DFT results

With HSE06, we obtain for ScSe3Sm (Cmcm) (remark: 4f moments left out) a magnetic moment per formula unit of 0.00 μB.

Calculations on NiPt6Cu5 (P2/m) with r²SCAN yield a magnetic moment per formula unit of 1.98 μB.

Calculations on NiO (Fm-3m) with optB88-vdW (remark: in its own antiferromagnetic order) yield a magnetic moment per formula unit of 0.00 μB.

With r2SCAN0, we obtain for YMg16Si7O31F (R3m) a magnetic moment per formula unit of 0.00 μB.

Calculations on AlGdO3 perovskite (Pnma) with HSE06 (remark: in its own antiferromagnetic order) yield a magnetic moment per formula unit of 0.00 μB.

With PBEsol, we obtain for ErNi4Sb4Y3 (P-43m) (remark: another spin order may be lower) a magnetic moment per formula unit of 2.76 μB.

Calculations on CsV2S2O (P4/mmm) with r²SCAN yield a magnetic moment per formula unit of 0.00 μB.

With r²SCAN, we obtain for FeIr2Pt (P2/m) a magnetic moment per formula unit of 0.00 μB.